| Formula | Theory | Remark | Result | observed |
|---|---|---|---|---|
| Cmc21 K2Se3(010) on Fm-3m Cs2TeCl6(100), fit 3 | r²SCAN+rVV10 with HSE06 band edges | - | valence band lineup (K2Se3 measured from Cs2TeCl6) 1.98 eV; conduction band lineup (K2Se3 measured from Cs2TeCl6) 0.278 eV | - |
| ZnTe(110) (F-43m)/SnS(100) (Pnma) heterointerface | r²SCAN+rVV10 with HSE06 band edges | - | valence band lineup (ZnTe measured from SnS) -0.516 eV; conduction band lineup (ZnTe measured from SnS) 0.290 eV | - |
| ZrO2(210) (Pca21)/GaN(11-20) (P63mc) heterointerface | r²SCAN+rVV10 with HSE06 band edges | - | valence band lineup (ZrO2 measured from GaN) -1.47 eV; conduction band lineup (ZrO2 measured from GaN) 0.829 eV | the interface of GaN with ZrO2: valence band offset 1 eV (GaN's edge is the higher, film, ZrO2 by atomic layer deposition, XPS), conduction band offset 1.2 eV (ZrO2's edge is the higher, film, ZrO2 by atomic layer deposition, XPS) |
| SiGe(110) (F-43m)/Si(110) (Fd-3m) heterointerface | r²SCAN+rVV10 with dielectric-dependent hybrid r²SCAN band edges | not checked against measurements | valence band lineup (SiGe measured from Si) 0.44 eV; conduction band lineup (SiGe measured from Si) 0.35 eV | the interface of Si with Si0.5Ge0.5: valence band offset 240 meV (Si0.5Ge0.5's edge is the higher, film, strained, on Si0.75Ge0.25 buffer, error 60 meV, in situ x-ray photoemission), conduction band offset 130 meV, or 0.13 eV (Si0.5Ge0.5's edge is the higher, film, strained, on Si0.75Ge0.25 buffer, error 60 meV, in situ x-ray photoemission) |
| P-4m2 AlGaAs2(100) [zincblende (110)] on Fm-3m ZrO2(110) | r²SCAN+rVV10 with HSE06 band edges | - | valence band lineup (AlGaAs2 measured from ZrO2) 3.47 eV; conduction band lineup (AlGaAs2 measured from ZrO2) 0.221 eV | - |
| ZnSe(110) (F-43m)/AlInAs2(100) (P-4m2) [zincblende (110)] heterointerface, fit 3 | r²SCAN+rVV10 with HSE06 band edges | this method missed its lab check | valence band lineup (ZnSe measured from AlInAs2) -0.80 eV; conduction band lineup (ZnSe measured from AlInAs2) 0.14 eV | - |
| F-43m GaAs(110) on Pca21 HfO2(110) | r²SCAN+rVV10 with HSE06 band edges | - | valence band lineup (GaAs measured from HfO2) 3.74 eV; conduction band lineup (GaAs measured from HfO2) -0.99 eV | the interface of GaAs with HfO2: valence band offset 2.85 eV (GaAs's edge is the higher); the interface of HfO2 with GaAs: conduction band offset 1.9 eV (in size) |
| YF3(010) (Pnma)/AlP(110) (F-43m) heterointerface | r²SCAN+rVV10 with HSE06 band edges | - | valence band lineup (YF3 measured from AlP) -5.59 eV; conduction band lineup (YF3 measured from AlP) 2.46 eV | - |
| Ba2HfS4(001) (I4/mmm)/GeTe(100) (Fm-3m) heterointerface | r²SCAN+rVV10 with HSE06 band edges | - | valence band lineup (Ba2HfS4 measured from GeTe) -1.37 eV; conduction band lineup (Ba2HfS4 measured from GeTe) -0.0297 eV | - |
| GaN(11-20) (P63mc)/Ta3N5(110) (Cmcm) heterointerface | r²SCAN+rVV10 with HSE06 band edges | - | valence band lineup (GaN measured from Ta3N5) 0.184 eV; conduction band lineup (GaN measured from Ta3N5) 1.15 eV | - |
| InGaP2(100) (P-4m2) [zincblende (110)]/InP(110) (F-43m) heterointerface | HSE06 hybrid DFT | not checked against measurements | valence band lineup (InGaP2 measured from InP) -0.02 eV; conduction band lineup (InGaP2 measured from InP) 0.38 eV | - |
| SrZnF4(101) (I41/a)/Al2O3(01-12) (R-3c) heterointerface | r²SCAN+rVV10 with HSE06 band edges | - | valence band lineup (SrZnF4 measured from Al2O3) -2.22 eV; conduction band lineup (SrZnF4 measured from Al2O3) -2.76 eV | - |
| P21/c As2Se3(010) on Pca21 HfO2(110) | r²SCAN+rVV10 with HSE06 band edges | - | valence band lineup (As2Se3 measured from HfO2) 1.20 eV; conduction band lineup (As2Se3 measured from HfO2) -2.87 eV | - |
| AgAlS2(101) (I-42d)/ZnSiAs2(101) (I-42d) heterointerface | r²SCAN+rVV10 with HSE06 band edges | this method missed its lab check | valence band lineup (AgAlS2 measured from ZnSiAs2) -1.03 eV | - |
| Cu2ZnGeSe4(101) (I-42m)/CdSe(110) (F-43m) heterointerface | r²SCAN+rVV10 with HSE06 band edges | - | valence band lineup (Cu2ZnGeSe4 measured from CdSe) 0.71 eV; conduction band lineup (Cu2ZnGeSe4 measured from CdSe) 0.12 eV | - |
| I-42d AgAlS2(110) on Fd-3m Si(110), fit 2 | r²SCAN+rVV10 | this method missed its lab check | valence band lineup (AgAlS2 measured from Si) -1.36 eV; conduction band lineup (AgAlS2 measured from Si) 0.42 eV | - |